Computed values

Q: What does AMSET without the carriers' screening of phonons (r2SCAN's bands fitted to HSE06's, with spin-orbit coupling) give for Li1 Mo1 O2 (P-1, triclinic) (temperature: 900, bands: hse06, carriers: electrons, doping: 19)?
A: The Seebeck coefficient with 10¹⁹ electrons per cm³ at 900 K by AMSET is -582 μV/K, the peak power factor with electrons at 900 K by AMSET is 13.6 μW/(cm K²), the peak power factor with electrons at 900 K by AMSET along the best axis is 30.7 μW/(cm K²), the ratio of the best axis's peak power factor with electrons at 900 K by AMSET to the worst axis's at that doping is 100.3 and the peak figure of merit with electrons at 900 K for an assumed lattice is 0.89.